Compound  Space group  Theory  Cell volume per atom [Å³ per atom]
LuHBr2  P63/mmc  HSE06+D3  21.5
hexagonal YAgSi (yttrium silver silicide)  P-6m2  DFT-PBEsol  19.6